compound & symmetry & method & HSE06 mean altermagnetic band splitting [eV] \\
\hline
Y$_{2}$Fe$_{2}$O$_{5}$F$_{2}$ & I4$_{1}$/amd & HSE06 hybrid DFT & 0.121 \\